Simulation summary

- orthorhombic Mg14NiMnO16 (Pmmm), 300 K: r²SCAN+U cubic anharmonic force as a percentage of the harmonic force at classical thermal displacements 13, percentage share of four-phonon interactions in the scattering of heat-conducting phonons 4
- tetragonal BaPr2PdO5 (P4/mbm), 600 K: r2SCAN cubic anharmonic force as a percentage of the harmonic force at classical thermal displacements 22, percentage share of four-phonon interactions in the scattering of heat-conducting phonons 23, tunnelling contribution as a percentage of thermal conductivity 34
- orthorhombic Ca3MoN4 (Pmn2_1), 600 K: r2SCAN cubic anharmonic force as a percentage of the harmonic force at classical thermal displacements 20, percentage share of four-phonon interactions in the scattering of heat-conducting phonons 8, tunnelling contribution as a percentage of thermal conductivity 10
- beta-PtO2 (Pnnm), 600 K: r2SCAN cubic anharmonic force as a percentage of the harmonic force at classical thermal displacements 17, percentage share of four-phonon interactions in the scattering of heat-conducting phonons 7, tunnelling contribution as a percentage of thermal conductivity 0.00
- monoclinic SrRuO3 (C2/m), 300 K: r2SCAN cubic anharmonic force as a percentage of the harmonic force at classical thermal displacements 14, percentage share of four-phonon interactions in the scattering of heat-conducting phonons 5, tunnelling contribution as a percentage of thermal conductivity 2
- Li7UO6 (R3), at 300 K: r²SCAN+U cubic anharmonic force as a percentage of the harmonic force at classical thermal displacements 16, percentage share of four-phonon interactions in the scattering of heat-conducting phonons 5, tunnelling contribution as a percentage of thermal conductivity 16
- orthorhombic AlCrS3 (Pnma), 300 K: r2SCAN cubic anharmonic force as a percentage of the harmonic force at classical thermal displacements 16, percentage share of four-phonon interactions in the scattering of heat-conducting phonons 5, tunnelling contribution as a percentage of thermal conductivity 1
- orthorhombic Mn2SiO4 (Pnma), 300 K: r²SCAN+U cubic anharmonic force as a percentage of the harmonic force at classical thermal displacements 14, percentage share of four-phonon interactions in the scattering of heat-conducting phonons 8, tunnelling contribution as a percentage of thermal conductivity 12
- orthorhombic PbO2 (Pnma), 600 K: r2SCAN cubic anharmonic force as a percentage of the harmonic force at classical thermal displacements 23, percentage share of four-phonon interactions in the scattering of heat-conducting phonons 10, tunnelling contribution as a percentage of thermal conductivity 21
- rhombohedral SrLa3Mn3CrO12 (R3), 300 K: r²SCAN+U cubic anharmonic force as a percentage of the harmonic force at classical thermal displacements 15, percentage share of four-phonon interactions in the scattering of heat-conducting phonons 16, tunnelling contribution as a percentage of thermal conductivity 33
- B20 PdAl, 600 K: r2SCAN cubic anharmonic force as a percentage of the harmonic force at classical thermal displacements 24, percentage share of four-phonon interactions in the scattering of heat-conducting phonons 9, tunnelling contribution as a percentage of thermal conductivity 4
- monoclinic BaMn(PO4)F2 (P2_1/c), 300 K: r²SCAN+U cubic anharmonic force as a percentage of the harmonic force at classical thermal displacements 15, percentage share of four-phonon interactions in the scattering of heat-conducting phonons 17, tunnelling contribution as a percentage of thermal conductivity 32
- Hf7TiO16 (P-1), at 300 K: r2SCAN cubic anharmonic force as a percentage of the harmonic force at classical thermal displacements 12, percentage share of four-phonon interactions in the scattering of heat-conducting phonons 5
- rhombohedral ScSbSe3 (R3m), 600 K: r²SCAN+rVV10 cubic anharmonic force as a percentage of the harmonic force at classical thermal displacements 26, percentage share of four-phonon interactions in the scattering of heat-conducting phonons 11, tunnelling contribution as a percentage of thermal conductivity 12
- rhombohedral Y3BiS6 (R-3), 300 K: r²SCAN+rVV10 cubic anharmonic force as a percentage of the harmonic force at classical thermal displacements 18, percentage share of four-phonon interactions in the scattering of heat-conducting phonons 5, tunnelling contribution as a percentage of thermal conductivity 9
- Ca2BiCrO6 (P21/m), at 600 K: r²SCAN+U cubic anharmonic force as a percentage of the harmonic force at classical thermal displacements 23, percentage share of four-phonon interactions in the scattering of heat-conducting phonons 19, tunnelling contribution as a percentage of thermal conductivity 34
- rhombohedral CdI2 (R-3m), 300 K: r²SCAN+rVV10 cubic anharmonic force as a percentage of the harmonic force at classical thermal displacements 24, percentage share of four-phonon interactions in the scattering of heat-conducting phonons 11, tunnelling contribution as a percentage of thermal conductivity 10
- rhombohedral FeBr3 (R-3), 600 K: r²SCAN+U+rVV10 cubic anharmonic force as a percentage of the harmonic force at classical thermal displacements 27, percentage share of four-phonon interactions in the scattering of heat-conducting phonons 17, tunnelling contribution as a percentage of thermal conductivity 15
- Cu2Sb-type MnAlGe (P4/nmm), 300 K: r2SCAN cubic anharmonic force as a percentage of the harmonic force at classical thermal displacements 16, percentage share of four-phonon interactions in the scattering of heat-conducting phonons 5, tunnelling contribution as a percentage of thermal conductivity 1
- tetragonal AgAlSe2 (P4_2/m), 300 K: r²SCAN+rVV10 cubic anharmonic force as a percentage of the harmonic force at classical thermal displacements 20, percentage share of four-phonon interactions in the scattering of heat-conducting phonons 25, tunnelling contribution as a percentage of thermal conductivity 5
- monoclinic Li2AlO(BO3) (P2_1/c), 300 K: r2SCAN cubic anharmonic force as a percentage of the harmonic force at classical thermal displacements 15, percentage share of four-phonon interactions in the scattering of heat-conducting phonons 11, tunnelling contribution as a percentage of thermal conductivity 8
- schafarzikite-type MnSb2O4, 600 K: r²SCAN+U cubic anharmonic force as a percentage of the harmonic force at classical thermal displacements 25, percentage share of four-phonon interactions in the scattering of heat-conducting phonons 30, tunnelling contribution as a percentage of thermal conductivity 32
- monoclinic SrPbCdO2Br2 (Cm), 300 K: r2SCAN cubic anharmonic force as a percentage of the harmonic force at classical thermal displacements 20, percentage share of four-phonon interactions in the scattering of heat-conducting phonons 17, tunnelling contribution as a percentage of thermal conductivity 9
- orthorhombic Cs2MnSe2 (Ibam), 300 K: r²SCAN+rVV10 cubic anharmonic force as a percentage of the harmonic force at classical thermal displacements 26, percentage share of four-phonon interactions in the scattering of heat-conducting phonons 11, tunnelling contribution as a percentage of thermal conductivity 12